[Stillinger-Weber (force field)] rhombohedral ordered Cd0.2Hg0.6Zn0.2Te in R3m: softest optical mode frequency at q = 0 (negative if unstable) = 22.82 1/cm
[SevenNet-l3i5 (machine-learned potential)] Ca4SbBr5 in C2/m: softest optical mode frequency at q = 0 (negative if unstable) = 21.37 1/cm
[MACE-MPA-0 (machine-learned potential)] monoclinic PdCuO2 in C2/m: softest optical mode frequency at q = 0 (negative if unstable) = 96.13 1/cm
[MACE-MPA-0 (machine-learned potential)] monoclinic BaPtAs2 in P2/m: softest optical mode frequency at q = 0 (negative if unstable) = 75.75 1/cm
[vdW-DF-cx] tetragonal magnesium acetylide in P42/mnm: softest optical mode frequency at q = 0 (negative if unstable) = -85.13 1/cm
[PBEsol] rhombohedral TaV2C2 in R-3m: softest optical mode frequency at q = 0 (negative if unstable) = 170.4 1/cm, phonon-limited in-plane resistivity ρ_ab at 300 K = 17.33 μΩ cm, ρ_c (phonon-limited, 300 K) = 15.84 μΩ cm, λ_e-ph = 0.350, conduction-electron mean free path at 300 K = 6.628 nm
[r2SCAN] rhombohedral ordered In0.8Al0.2As0.8Sb0.2 in R3m: softest optical mode frequency at q = 0 (negative if unstable) = 29.30 1/cm, directionally averaged lattice thermal conductivity κ_L at 300 K = 11.57 W m-1 K-1, lattice thermal conductivity κ_⊥ (normal to c) at 300 K = 13.23 W m-1 K-1, lattice thermal conductivity (κ_xx + κ_yy + κ_zz)/3 at 300 K with one isotope per element = 11.60 W m-1 K-1
[HSEsol] trigonal SbBP2 in P3m1: softest optical mode frequency at q = 0 (negative if unstable) = -40.39 1/cm
[PET-OMAD-S (machine-learned potential)] rhombohedral Pb3Zn2SeTe4 in R3m: softest optical mode frequency at q = 0 (negative if unstable) = -40.85 1/cm
[HSE06] cubic Hg3SbS4 in P-43m: softest optical mode frequency at q = 0 (negative if unstable) = -36.53 1/cm
[PBEsol] Sn2Ge2STe3 in R3m: softest optical mode frequency at q = 0 (negative if unstable) = 42.98 1/cm, directionally averaged lattice thermal conductivity κ_L at 300 K = 1.048 W m-1 K-1, lattice thermal conductivity κ_⊥ (normal to c) at 300 K = 1.131 W m-1 K-1, κ_ph ∥ c at 300 K = 0.881 W m-1 K-1, lattice thermal conductivity (κ_xx + κ_yy + κ_zz)/3 at 300 K with one isotope per element = 1.052 W m-1 K-1
[PBEsol] cubic CaHe2TiF6 in Fm-3m: softest optical mode frequency at q = 0 (negative if unstable) = 53.35 1/cm, mean high-frequency relative permittivity = 2.198, directionally averaged long-wavelength refractive index = 1.482, Δn (n_e − n_o) = 0.000
[r2SCAN+D3(BJ)] trigonal TaZrMoS6 in P3m1: softest optical mode frequency at q = 0 (negative if unstable) = 20.27 1/cm
[r2SCAN] orthorhombic Cu2CdGeS2Se2 in Fmm2, (001) in-plane biaxial strain of -3.6%, no out-of-plane cell relaxation: softest optical mode frequency at q = 0 (negative if unstable) = 40.58 1/cm
[HISS+SOC] hexagonal SrLiSb in P-6m2, in the SrLiBi lattice: softest optical mode frequency at q = 0 (negative if unstable) = 77.28 1/cm
[PET-OMAD-S (machine-learned potential)] tetragonal TaVSn2 in I4mm, at a pressure of 3 GPa: softest optical mode frequency at q = 0 (negative if unstable) = 72.09 1/cm
[r2SCAN] CsRbAg2BrCl3 in Cm: softest optical mode frequency at q = 0 (negative if unstable) = 30.81 1/cm
[PET-MAD-S 1.6 (machine-learned potential)] cubic CdLa3O in Pm-3m, [110] axis strained uniaxially by +1%: softest optical mode frequency at q = 0 (negative if unstable) = 58.15 1/cm
[PBEsol] MoPt3 in Pm-3m, on the lattice of CrPt3: softest optical mode frequency at q = 0 (negative if unstable) = 125.6 1/cm
[HSE06] dhcp palladium, [11-20] axis strained uniaxially by +0.8%: softest optical mode frequency at q = 0 (negative if unstable) = 31.14 1/cm
[HSEsol] tetragonal Tl2CdF4 in I4/mmm: softest optical mode frequency at q = 0 (negative if unstable) = -45.51 1/cm
[PET-OMat-S (machine-learned potential)] tetragonal SrCr2C2 in I4/mmm, -0.5% biaxial strain parallel to (001): softest optical mode frequency at q = 0 (negative if unstable) = 55.20 1/cm
[MACE-MPA-0 (machine-learned potential)] trigonal CaIrRhO6 in P312, in the BaIrRhO6 lattice: softest optical mode frequency at q = 0 (negative if unstable) = -107.6 1/cm
[PBEsol] PbGe3Si in Imm2, on the lattice of SnGe3Si: softest optical mode frequency at q = 0 (negative if unstable) = 26.18 1/cm
[HSE06] tetragonal CdSn3Se4 in P4/mmm: softest optical mode frequency at q = 0 (negative if unstable) = -43.96 1/cm
[PET-MAD-S 1.6 (machine-learned potential)] tetragonal Sc2AuTl in P4/mmm: softest optical mode frequency at q = 0 (negative if unstable) = 53.85 1/cm
[GFN1-xTB (tight binding)] trigonal GeSi6C in P3m1: softest optical mode frequency at q = 0 (negative if unstable) = 42.01 1/cm
[LDA] LiYPdPb in F-43m: softest optical mode frequency at q = 0 (negative if unstable) = 120.9 1/cm
[PBEsol] Mg2NiGa3 in Pmm2: softest optical mode frequency at q = 0 (negative if unstable) = 43.46 1/cm
[r2SCAN] rhombohedral In7P2As2Sb3 in R3m, [0001] axis strained uniaxially by +1.2%: softest optical mode frequency at q = 0 (negative if unstable) = 22.97 1/cm
[LDA] tetragonal CsMg4SbBi2 in P4/mmm: softest optical mode frequency at q = 0 (negative if unstable) = 44.03 1/cm
[PBEsol] trigonal Sr2SF2 in P-3m1: softest optical mode frequency at q = 0 (negative if unstable) = 103.3 1/cm, mean high-frequency relative permittivity = 3.293, directionally averaged lattice thermal conductivity κ_L at 300 K = 5.514 W m-1 K-1, lattice thermal conductivity κ_⊥ (normal to c) at 300 K = 5.356 W m-1 K-1, κ_ph ∥ c at 300 K = 5.831 W m-1 K-1, lattice thermal conductivity (κ_xx + κ_yy + κ_zz)/3 at 300 K with one isotope per element = 5.529 W m-1 K-1